GeZr in F-43m by OFR2 → volume of the conventional unit cell (Z = 4) 223.3 Å³, volume per atom 27.91 Å³
GeIn2Zr5 in I4/mmm by r²SCAN → volume of the conventional unit cell 338.3 Å³, number of formula units Z 2
Co2Hf2Sc in P4/mbm by r²SCAN → conventional cell volume 172.5 Å³, number of formula units Z 2, volume per atom 17.25 Å³
CaOPdS2 in Cmcm by GGA-PBEsol → conventional cell volume (Z = 4) 338.3 Å³